formula & symmetry & method & result \\
\hline
orthorhombic tridymite (SiO$_{2}$) & C222$_{1}$, No. 20 & PBE & unit-cell volume 376.8 Å³; number of atoms in the cell 24 \\
CoYP & I4$_{1}$md, No. 109 & r2SCAN & unit-cell volume 200.9 Å³; number of formula units Z 4 \\
Cu$_{3}$IrLa$_{2}$ & R$\bar{3}$m, No. 166 & r2SCAN & unit-cell volume (hexagonal axes) 327.8 Å³; number of atoms in the cell 18 \\
Ta$_{2}$NdO$_{6}$F & Imma, No. 74 & r²SCAN+rVV10 & unit-cell volume 567.6 Å³; number of atoms in the cell 40; volume per atom 14.19 Å³ \\
PtAgRuTi & Pmmm, No. 47 & TPSS & unit-cell volume (Z = 1) 60.17 Å³ \\
Mo$_{6}$MgCaS$_{8}$ & P1, No. 1 & r²SCAN+rVV10 & unit-cell volume 296.3 Å³; number of atoms in the cell 16 \\
Al$_{3}$PtSr & Fmm2, No. 42 & r2SCAN & unit-cell volume (Z = 4) 415.5 Å³ \\
NaLa(CO$_3$)$_2$ & #26 & r²SCAN+rVV10 & unit-cell volume 243.0 Å³; number of atoms in the cell 20; volume per atom 12.15 Å³ \\
GaIr$_{2}$Sc & Fm$\bar{3}$m, No. 225 & LDA & unit-cell volume 232.2 Å³; number of formula units Z 4; volume per atom 14.52 Å³ \\
h-BN & - & optB88-vdW & unit-cell volume 36.22 Å³; number of formula units Z 2 \\
CuYCaSi & F$\bar{4}$3m, No. 216 & PET-OMat-S (machine-learned potential) & unit-cell volume (16 atoms) 347.4 Å³; volume per atom 21.71 Å³ \\
Zr$_{2}$SrBaO$_{6}$ & Pmn2$_{1}$, No. 31 & rigid-ion Morse (force field) & unit-cell volume 290.4 Å³; number of formula units Z 2 \\